Calculated properties

C20H17NO [No. 2]; r2SCAN+rVV10 shifted to the HSE06 gap; refractive index at long wavelengths: 1.82; electronic permittivity: 3.32; refractive index at 589 nm: 1.88; birefringence at long wavelengths: 0.304; birefringence at 589 nm: 0.346; Abbe number: 18
CaTiF6 [No. 12]; r2SCAN shifted to the HSE06 gap; refractive index at long wavelengths: 1.45; electronic permittivity: 2.09; refractive index at 589 nm: 1.46; birefringence at long wavelengths: 0.000; birefringence at 589 nm: 0.000; Abbe number: 51
BaB2S4 [No. 14]; r2SCAN shifted to the HSE06 gap; refractive index at long wavelengths: 2.22; electronic permittivity: 4.92; refractive index at 589 nm: 2.29; birefringence at long wavelengths: 0.058; birefringence at 589 nm: 0.067; Abbe number: 24
K3Sm(BO3)2 [Pnma]; r2SCAN shifted to the HSE06 gap; refractive index at long wavelengths: 1.64; electronic permittivity: 2.69; refractive index at 589 nm: 1.66; birefringence at long wavelengths: 0.023; birefringence at 589 nm: 0.023; Abbe number: 56
Nb3SBrCl6 [No. 156]; r2SCAN+rVV10 shifted to the HSE06 gap; refractive index at long wavelengths: 2.53; electronic permittivity: 6.40; refractive index at 589 nm: 2.25; birefringence at long wavelengths: 0.388; birefringence at 589 nm: 0.429; onset of direct absorption at 1 per μm: 1.71 eV
BiAuIn4Se8 [R3m]; r2SCAN shifted to the HSE06 gap + spin-orbit coupling; refractive index at long wavelengths: 3.57; electronic permittivity: 12.8; refractive index at 589 nm: 3.81; birefringence at long wavelengths: 0.132; birefringence at 589 nm: 0.077; onset of direct absorption at 1 per μm: 0.50 eV
BaCa2MgSi2O8 [No. 147]; r2SCAN shifted to the HSE06 gap; refractive index at long wavelengths: 1.74; electronic permittivity: 3.04; refractive index at 589 nm: 1.76; birefringence at long wavelengths: 0.029; birefringence at 589 nm: 0.030; Abbe number: 61
Rb2GeW3O12 [No. 5]; r2SCAN shifted to the HSE06 gap; refractive index at long wavelengths: 2.03; electronic permittivity: 4.13; refractive index at 589 nm: 2.09; birefringence at long wavelengths: 0.079; birefringence at 589 nm: 0.089; Abbe number: 23
Cs2Ce2PaSe6 [No. 12]; r2SCAN+rVV10 shifted to the HSE06 gap; refractive index at long wavelengths: 2.15; electronic permittivity: 4.64; refractive index at 589 nm: 2.35; birefringence at long wavelengths: 0.152; birefringence at 589 nm: 0.312; onset of direct absorption at 1 per μm: 2.15 eV
Rb2BiSbO4 [No. 5]; r2SCAN shifted to the HSE06 gap; refractive index at long wavelengths: 1.93; electronic permittivity: 3.72; refractive index at 589 nm: 2.00; birefringence at long wavelengths: 0.165; birefringence at 589 nm: 0.190; Abbe number: 18
ZnTiF6 [No. 148]; r2SCAN shifted to the HSE06 gap; refractive index at long wavelengths: 1.56; electronic permittivity: 2.45; refractive index at 589 nm: 1.58; birefringence at long wavelengths: 0.006; birefringence at 589 nm: 0.006; Abbe number: 48
Tl3ThCl7 [No. 8]; r2SCAN shifted to the HSE06 gap + spin-orbit coupling; refractive index at long wavelengths: 1.97; electronic permittivity: 3.88; refractive index at 589 nm: 2.03; birefringence at long wavelengths: 0.025; birefringence at 589 nm: 0.029; Abbe number: 23
Li6Zr6HCl18 [P1]; r2SCAN shifted to the HSE06 gap; refractive index at long wavelengths: 2.23; electronic permittivity: 4.98; refractive index at 589 nm: 2.09; birefringence at long wavelengths: 0.036; birefringence at 589 nm: 0.167; onset of direct absorption at 1 per μm: 1.06 eV
Cs4Pm3TbSe8 [R-3m]; r2SCAN+rVV10 shifted to the HSE06 gap; refractive index at long wavelengths: 2.29; electronic permittivity: 5.26; refractive index at 589 nm: 2.45; birefringence at long wavelengths: 0.086; birefringence at 589 nm: 0.124; onset of direct absorption at 1 per μm: 3.10 eV
Hf2FePtBi2 [No. 122]; r2SCAN shifted to the HSE06 gap + spin-orbit coupling; refractive index at long wavelengths: 4.36; electronic permittivity: 19.0; refractive index at 589 nm: 5.60; birefringence at long wavelengths: 0.047; birefringence at 589 nm: 0.508; onset of direct absorption at 1 per μm: 0.87 eV
Li3CmTe3 [No. 148]; r2SCAN+rVV10 shifted to the HSE06 gap; refractive index at long wavelengths: 2.40; electronic permittivity: 5.78; refractive index at 589 nm: 2.58; birefringence at long wavelengths: 0.004; birefringence at 589 nm: 0.004; Abbe number: 10
PuSnCl5 [No. 11]; r2SCAN+rVV10 shifted to the HSE06 gap; refractive index at long wavelengths: 1.93; electronic permittivity: 3.72; refractive index at 589 nm: 1.97; birefringence at long wavelengths: 0.077; birefringence at 589 nm: 0.089; Abbe number: 28
Cs3Rb4KCl8 [No. 166]; r2SCAN+rVV10 shifted to the HSE06 gap; refractive index at long wavelengths: 1.56; electronic permittivity: 2.43; refractive index at 589 nm: 1.57; birefringence at long wavelengths: 0.000; birefringence at 589 nm: 0.000; Abbe number: 50
C9H6O4 [No. 14]; r2SCAN+rVV10 shifted to the HSE06 gap; refractive index at long wavelengths: 1.81; electronic permittivity: 3.28; refractive index at 589 nm: 1.87; birefringence at long wavelengths: 0.414; birefringence at 589 nm: 0.479; Abbe number: 16
NaTl2V3F12 [No. 166]; r2SCAN+U shifted to the HSE06 gap; refractive index at long wavelengths: 1.60; electronic permittivity: 2.54; refractive index at 589 nm: 1.62; birefringence at long wavelengths: 0.039; birefringence at 589 nm: 0.036; Abbe number: 36
K2NpPuO6 [No. 225]; r2SCAN shifted to the HSE06 gap; refractive index at long wavelengths: 2.14; electronic permittivity: 4.58; refractive index at 589 nm: 2.24; Abbe number: 13; onset of direct absorption at 1 per μm: 3.06 eV; calculated onset above band gap: 0.28 eV
Fe3Cr2Ti(PO4)6 [No. 1]; r2SCAN+U shifted to the HSE06 gap; refractive index at long wavelengths: 1.85; electronic permittivity: 3.42; refractive index at 589 nm: 1.86; birefringence at long wavelengths: 0.042; birefringence at 589 nm: 0.210; onset of direct absorption at 1 per μm: 1.61 eV
K2ZnPb [No. 63]; r2SCAN shifted to the HSE06 gap; refractive index at long wavelengths: 3.41; electronic permittivity: 11.6; refractive index at 589 nm: 4.38; birefringence at long wavelengths: 0.819; birefringence at 589 nm: 2.067; onset of direct absorption at 1 per μm: 0.82 eV
LiPaCSe [No. 166]; r2SCAN shifted to the HSE06 gap; refractive index at long wavelengths: 3.16; electronic permittivity: 9.96; refractive index at 589 nm: 3.62; birefringence at long wavelengths: 0.128; birefringence at 589 nm: 0.423; onset of direct absorption at 1 per μm: 1.74 eV